Simulation summary

crystal	space group	functional	convex hull distance ΔE_hull [meV/atom]	E_coh per atom [eV per atom]	total DOS at the Fermi energy [per eV per atom]	unrenormalized Sommerfeld coefficient γ_0 [mJ/(mol K²)]	mass per unit volume [g/cm^3]	spin-orbit-corrected formation energy per atom [eV per atom]
Au2Ba2Pt	C2/m	r2SCAN meta-GGA	40	4.13	0.39	4.65	9.59	-0.779